First-principles data

According to MACE-MPA-0 (machine-learned potential), ordered Rb0.5Cs0.5NaSe0.5S0.5 in Imm2 has a unit-cell volume (24 atoms) of 759.3 Å³.